Computed values

1. Ti2CoRuPt2Cu2 in Pmmm, 1 + 1 superlattice: DFT-PBEsol largest atomic spin magnetic moment 0.120 Bohr magnetons
2. GdCuInO₄ in #107: LAK largest atomic spin magnetic moment 6.699 Bohr magnetons